First-principles data

Mn2PdTe4 [C2/m]
functional: DFT-r2SCAN
volume of the conventional unit cell: 344.3 Å³
number of formula units Z: 2
volume per atom: 24.59 Å³

In2V2N [R-3m, #166]
functional: DFT-PBEsol
remark: doubtful: the cell may not be fully relaxed
volume of the conventional unit cell (hexagonal axes, Z = 3): 225.3 Å³

Pt2MnGa [I4/mmm]
functional: DFT-PBE
volume of the conventional unit cell: 119.0 Å³
number of formula units Z: 2

TcW3 [Cmmm, #65]
functional: DFT-r2SCAN
volume of the conventional unit cell (Z = 2): 124.2 Å³

Ga2In2N3As [Pm, #6]
functional: r²SCAN+D3(BJ)
volume of the conventional unit cell: 141.8 Å³
number of formula units Z: 1

barium digermanide (BaGe2) [P6/mmm, #191]
functional: DFT-r2SCAN
volume of the conventional unit cell (3 atoms): 85.05 Å³
volume per atom: 28.35 Å³

tetragonal strontium titanate [I4/mcm, #140]
functional: r²SCAN+rVV10
volume of the conventional unit cell (20 atoms): 236.4 Å³
volume per atom: 11.82 Å³

Sc3RhNi2 [P4/mmm]
functional: r²SCAN+rVV10
volume of the conventional unit cell: 94.52 Å³
number of atoms in the cell: 6
volume per atom: 15.75 Å³

B20 RuGe
functional: DFT-HSE06
volume of the conventional unit cell (Z = 4): 112.5 Å³

GaRuMg2 [P63/mmc, #194]
functional: DFT-r2SCAN
volume of the conventional unit cell: 139.9 Å³
number of atoms in the cell: 8
volume per atom: 17.49 Å³

Ba2CaO3 [Immm]
functional: DFT-PBEsol
volume of the conventional unit cell (Z = 2): 218.6 Å³
volume per atom: 18.22 Å³

C7H4Ag3O5P [P21/c]
functional: r²SCAN+rVV10
volume of the conventional unit cell: 872.8 Å³
number of atoms in the cell: 80
volume per atom: 10.91 Å³

AlAuHf [P63/mmc, #194]
functional: DFT-r2SCAN
volume of the conventional unit cell: 107.0 Å³
number of formula units Z: 2
volume per atom: 17.84 Å³

Ni7Mo [Amm2, #38]
functional: DFT-r2SCAN
volume of the conventional unit cell (Z = 2): 176.1 Å³

Sc2KF7 [Cmmm, #65]
functional: DFT-r2SCAN
volume of the conventional unit cell (Z = 2): 279.4 Å³

B4PAsSb2 [R3m]
functional: PET-MAD-S 1.6 (machine-learned potential)
volume of the conventional unit cell (hexagonal axes, Z = 3): 367.1 Å³

SnSiGe2 [P63mc]
functional: DFT-r2SCAN
volume of the conventional unit cell: 201.2 Å³
number of formula units Z: 2
volume per atom: 25.15 Å³

sodium orthoantimonate (Na3SbO4) [P4122, #91]
functional: DFT-HSE06
volume of the conventional unit cell: 390.8 Å³
number of atoms in the cell: 32
volume per atom: 12.21 Å³

Ru2MnTi [P4/mmm, #123]
functional: DFT-r2SCAN
volume of the conventional unit cell: 56.08 Å³
number of atoms in the cell: 4

SnIn2Se5 [P1, #1]
functional: DFT (LDA)
volume of the conventional unit cell (Z = 1): 244.4 Å³

Zr15WSi16 [Cm]
functional: DFT-r2SCAN
volume of the conventional unit cell: 1112 Å³
number of formula units Z: 2

VPd6CuAu [Cm]
functional: DFT-PBEsol
volume of the conventional unit cell: 256.9 Å³
number of atoms in the cell: 18

Pb2SSe [R-3m]
functional: optB88-vdW
volume of the conventional unit cell (hexagonal axes): 338.3 Å³
number of formula units Z: 3

SiB12C2 [Cm, #8]
functional: DFT-r2SCAN
volume of the conventional unit cell: 228.0 Å³
number of atoms in the cell: 30
volume per atom: 7.600 Å³